Computed values

Task: estimate the r2SCAN result for the (02-21) surface of Ir3Se8 (R-3) (ending in 3 Se over Se).
Answer: vacuum work function 5.65 eV

Task: estimate the r2SCAN result for the (111) surface of Heusler Co2ZrSn (Fm-3m) (ending in Co over Sn).
Answer: vacuum work function 3.51 eV

Task: estimate the r2SCAN result for the (130) surface of MgRhIn2 (Cmcm).
Answer: vacuum work function 3.94 eV

Task: estimate the r2SCAN result for Ir₃NiO₆(001) (P2/m) (top layer Ir₂O₂, then 2 O).
Answer: vacuum work function 3.63 eV

Q: What does r2SCAN give for MgAgO₂(010) (Cmmm) (top layer O, then 2 Ag)?
A: The vacuum work function is 6.02 eV.

Q: What does PBEsol give for Sr₆GeN₂(110) (C2/m) (slab thickness = 9.5 Å)?
A: The vacuum work function is 2.46 eV.

Task: estimate the r2SCAN result for the (100) surface of TiMoCu (P4/nmm) (ending in half a plane of TiMoCu over TiMoCu).
Answer: vacuum work function 3.68 eV

Task: estimate the r2SCAN result for the (031) surface of RuIr2 (Immm).
Answer: vacuum work function 5.34 eV

Task: estimate the optB88-vdW result for Sn₂In₆Mg(11-20) (P-3m1) (slab thickness = 5.2 Å).
Answer: vacuum work function 4.09 eV

Task: estimate the r2SCAN result for Mo₄WNb(100) (Cmm2) (slab thickness = 4.7 Å).
Answer: vacuum work function 3.94 eV

Task: estimate the HSE06 result for AlLa₂Si(110) (P2₁/m) (slab thickness = 10.0 Å).
Answer: vacuum work function 2.73 eV

Q: What does r2SCAN give for TlTc₂Zr₃(10-10) (P-3m1)?
A: The vacuum work function is 3.85 eV.

Q: What does r2SCAN+D3(BJ)-ATM give for Pt₂YLa(010) (Amm2) (slab thickness = 3.8 Å)?
A: The vacuum work function is 2.60 eV.

Q: What does r2SCAN give for Ga₂Co₃La(20-21) (P6/mmm) (top layer 2 Co, then Co)?
A: The vacuum work function is 3.64 eV.

Q: What does r2SCAN give for the (001) surface of Zr2Ni2GaBi (I-42d) (ending in Zr over GaBi)?
A: The vacuum work function is 3.66 eV.

Task: estimate the r2SCAN result for YNaSi₄(112) (I-4m2).
Answer: vacuum work function 4.04 eV